r²SCAN predicts that La2BiO5 in C2 has a frequency of the strongest IR mode of 344 cm⁻¹, an I_IR of the strongest band of 1150 km/mol, a total infrared absorption intensity of 7224 km/mol and a frequency of the highest polar LO mode of 591 cm⁻¹.
r²SCAN gives HfPN3 in C2/c (at 600 K) an a-axis lattice thermal conductivity of a single 100 nm grain of 2.7 W/(m·K), a b-axis κ_ph within one 100 nm crystallite of 2.4 W/(m·K) and a c-axis lattice thermal conductivity of a single 100 nm grain of 5.2 W/(m·K).
HSE06 predicts that BaNa2GeSSe3 in Cm (+2% biaxial strain in the (001) plane) has a theoretical minimum vertical band gap of 2.776 eV, a directional harmonic mean hole mass ⟨1/m_h*⟩⁻¹ of 1.027 m_e, an E_strain of 3.547 meV atom⁻¹ and an avg. in-plane stress (+ = tension) of 0.947 GPa.
r2SCAN+rVV10 predicts that ordered LaI1.5Cl1.5 in P-6 has a m_e* (DOS) of 3.3 m_e, a conduction band effective density of states N_c at room temperature of 1.5e+20 cm^-3, an energy offset of the second conduction band from the first of 0.10 eV, a hole effective mass m_h* of 2.1 m_e, a hole DOS mass m_dh of 2.9 m_e and an effective density of states at the valence band edge at room temperature of 1.3e+20 cm^-3.
r2SCAN+SOC predicts that neutral P_As in ordered TaAs0.4P0.6 in P-6m2 (30-atom cell) has a mean density of states in a window of roughly ±0.4 eV centred on E_F of 0.153 states/eV per atom.
HSE06 predicts that RbCeS2 in R-3m (+2.4% uniaxial strain along [1-100]) has a largest local spin magnetic moment μ_spin of 0.985 μ_B, an E_strain of 3.361 meV atom⁻¹ and a uniaxial stress (tension positive) of 1.611 GPa.
r²SCAN predicts that ZrFeGa5 in P4/mmm has a lattice parameter along the a axis of 4.079 Å, a cell parameter along the c axis of 6.686 Å, a ρ of 7.398 g/cc and a mean nearest-neighbour (NN) spacing of 2.544 Å.
HSE06 gives the Vac_Zn-N_Se associate in zinc blende ZnSe in F-43m (remark: N_Se–v_Zn can rearrange into a lower defect) a complex binding energy for (N_Se–Vac_Zn)^{2-} from N_Se^{1-} + Vac_Zn^{1-} (energy released on pairing) of 0.10 eV and a complex binding energy for (N_Se–Vac_Zn)^{3-} from N_Se^{1-} + Vac_Zn^{2-} (energy released on pairing) of -1.61 eV.
r2SCAN+D3 predicts that amorphous Se52As32Sb16 (remark: a learned potential made the glass) has a formation energy of -0.062 eV atom⁻¹.
r2SCAN+rVV10 gives Ba2InPaS6 in P21/c an atomic volume of 26 Å³ per atom.
r²SCAN gives LaInAl in Immm an atomic volume of 28 Å³ per atom.
HSE06 predicts that Ti2TaAl in P4/mmm has a mean density of states in a window of roughly ±0.2 eV centred on E_F of 0.626 states/eV per atom and a Fermi velocity averaged over the Fermi surface of 4.996 10⁵ m/s.
r2SCAN+U gives Mn2CrTaO6 in R3 (at 600 K) a cubic anharmonic force as a percentage of the harmonic force at classical thermal displacements of 21, a percentage contribution of four-phonon processes to the scattering of heat-carrying phonons of 18 and a coherences' conductivity κ_C as a percentage of total lattice thermal conductivity of 21.
r2SCAN shifted to the HSE06 gap predicts that Rb2KRuF6 in C2/m has a n_∞ of 1.49, an electronic dielectric constant of 2.23, a n at 589 nm of 1.50, a birefringence in the long-wavelength limit of 0.012, an optical anisotropy Δn (589 nm) of 0.013 and a lowest photon energy with direct absorption coefficient α_dir ≥ 1 μm⁻¹ of 7.15 eV.
r2SCAN+rVV10 gives fcc Ag(111)/orthorhombic Sn2S3(101), coincidence cell 2 a minimum distance across the interface d_min of 2.67 Å and an interface dipole Δ of 0.444 eV.
r²SCAN gives Pu2Pt2In in P4/mbm a G of 35.8 GPa, a Young's modulus of 96.1 GPa, a lateral contraction ratio ν of 0.34, a ρ of 14.5 g/cc, a bulk modulus of 100 GPa and a universal anisotropy factor A_U of 0.36.
r²SCAN predicts that Er2ScInO in P4/mmm has a net magnetization of 1.0 μB per atom.
r2SCAN+U+rVV10 shifted to the HSE06 gap gives NaAgMnBr6 in P312 a n_∞ of 3.20, an electronic dielectric constant of 10.2, a n at 589 nm of 2.11, a birefringence in the long-wavelength limit of 0.564, an optical anisotropy Δn (589 nm) of 0.151 and a lowest photon energy with direct absorption coefficient α_dir ≥ 1 μm⁻¹ of 0.73 eV.
r²SCAN gives V5MnRu2 in I4/mmm a Mn-site V_zz of 2.35 ×10²¹ V/m², an EFG asymmetry parameter η at the Mn site of 0.00, a magnitude of the Mn quadrupole coupling constant of 18.8 MHz, a highest zero-field quadrupole resonance frequency of the Mn nuclei of 5.63 MHz, a Ru-site V_zz of -1.27 ×10²¹ V/m² and an EFG asymmetry parameter η at the Ru site of 0.00.
TM gives neutral Vac_P (site 4 of 5) in SbP5 in Cm (60-atom cell) a theoretical electronic gap between occupied and empty levels of 0.000 eV.
r²SCAN gives Nb5O6 in C2/m an E_f of -2.3 eV atom⁻¹.
r²SCAN predicts that KNa2Pu2O7 in Cmcm has an atomic volume of 15 Å³ per atom.
r2SCAN+rVV10 gives the (0001) surface of In3S4 in R-3m a workfunction of 5.3 eV.
r²SCAN predicts that a random substitutional alloy of Y1.875Sb0.125O3 in Ia-3 has an atomic volume of 15 Å³ per atom.